Calculated properties

r2SCAN predicts that Ca₃WO₆ in C2/m has a cohesive energy with SOC of 6.11 eV/atom.